Simulation summary

When orthorhombic Ti<sub>3</sub>GeN (space group Cmcm) is calculated with r2SCAN meta-GGA, the ħω_p,a is 4.5 eV, the ω<sub>p</sub> (E ∥ b) is 2.2 eV and the ω<sub>p</sub> (E ∥ c) is 2.6 eV. When rhombohedral InSb<sub>2</sub>Te<sub>4</sub> (space group R-3m) is calculated with PBEsol + spin-orbit coupling, the ħω_p,a is 3.8 eV and the ω<sub>p</sub> (E ∥ c) is 4.3 eV. We ran r2SCAN meta-GGA on tetragonal InZnRh<sub>2</sub> (space group P4/mmm) and found that its plasma frequency is 5.4 eV, its v<sub>F</sub>,rms is 0.73 ×10⁶ m/s, its spin-summed Fermi-level DOS is 0.32 per eV per atom, its λ<sub>ep</sub> is 0.09, its electron–phonon transport coupling constant λ<sub>tr</sub> is 0.10 and its phonon energy at which the cumulative transport electron-phonon coupling reaches half its total is 16 meV. We ran r2SCAN meta-GGA on DyNi4As2 (space group P42/mnm) and found that its ħω_p,a is 2.4 eV and its ω<sub>p</sub> (E ∥ c) is 3.6 eV. We ran r2SCAN meta-GGA on TiW3 (space group Immm) and found that its plasma frequency is 5.8 eV, its v<sub>F</sub>,rms is 0.52 ×10⁶ m/s, its spin-summed Fermi-level DOS is 0.76 per eV per atom, its λ<sub>ep</sub> is 0.37, its electron–phonon transport coupling constant λ<sub>tr</sub> is 0.36 and its phonon energy at which the cumulative transport electron-phonon coupling reaches half its total is 21 meV. When orthorhombic Ga<sub>2</sub>NiSc (space group Cmcm) is calculated with r2SCAN meta-GGA, the plasma frequency is 4.1 eV, the v<sub>F</sub>,rms is 0.51 ×10⁶ m/s, the Allen–Dynes logarithmically averaged phonon energy is 18 meV, the coupling-weighted RMS phonon energy is 21 meV, the EPC constant λ × second moment of the phonon energy ⟨ω²⟩ is 120 meV² and the λ-weighted median phonon energy is 18 meV. We ran r2SCAN meta-GGA on monoclinic PdNiSi<sub>2</sub> (space group P2<sub>1</sub>/m) and found that its plasma frequency is 5.2 eV, its v<sub>F</sub>,rms is 0.68 ×10⁶ m/s, its Allen–Dynes logarithmically averaged phonon energy is 20 meV, its coupling-weighted RMS phonon energy is 25 meV, its EPC constant λ × second moment of the phonon energy ⟨ω²⟩ is 210 meV² and its λ-weighted median phonon energy is 19 meV. When B33 NiHf is calculated with PBEsol + spin-orbit coupling, the ħω_p,a is 4.2 eV, the ω<sub>p</sub> (E ∥ b) is 3.7 eV and the ω<sub>p</sub> (E ∥ c) is 3.4 eV.